At the DFT-HSE06 level, SrTiO3 [R-3c] shows a magnetic moment per formula unit of 0.00 μB.

According to vdW-DF2, Co6Pt2Ni [C2/m] (remark: another spin order may be lower) has a magnetic moment per formula unit of 11.01 μB.

At the r2SCAN+rVV10 level, Lu2O3 [P42/nmc, tetragonal] shows a magnetic moment per formula unit of 0.00 μB.

At the DFT-r2SCAN level, HfS8Ti2V [P3m1, trigonal] (remark: another spin order may be lower) shows a magnetic moment per formula unit of 1.01 μB.

According to r2SCAN+rVV10, AgI2Na [I-42d, tetragonal] has a magnetic moment per formula unit of 0.00 μB.

At the PBEsol+SOC level, CoMn [P4/mmm] (remark: other calculations of this phase find no net moment) shows a magnetic moment per formula unit of 1.23 μB.

According to r2SCAN+U, 1:2 ordered perovskite NiO9Sr3Ta2 has a magnetic moment per formula unit of 0.00 μB.

According to r2SCAN+rVV10, Cd3Hg2S5 [I-4m2, tetragonal] has a magnetic moment per formula unit of 0.00 μB.

At the DFT-PBE level, TlFeF4 [P21/c] shows a magnetic moment per formula unit of 0.00 μB.

According to DFT-r2SCAN, LiTi16Ta5C14O9 [P31m] has a magnetic moment per formula unit of 0.00 μB.

At the WC level, MgLa2Co2 [Cmmm] (remark: other calculations of this phase find no net moment) shows a magnetic moment per formula unit of 1.32 μB.

According to optB86b-vdW, PtSr2 [R-3m, rhombohedral] has a magnetic moment per formula unit of 0.00 μB.

According to r2SCAN+U, CsNiO2 [P622] has a magnetic moment per formula unit of 0.00 μB.

According to DFT-r2SCAN, Lu16NiO56Ti15 [R-3m, rhombohedral] has a magnetic moment per formula unit of 0.00 μB.

According to r2SCAN+U, FeAuO2 [P41212] has a magnetic moment per formula unit of 0.00 μB.

At the DFT-r2SCAN level, GeSbScTe4 [P21/m, monoclinic] shows a magnetic moment per formula unit of 0.00 μB.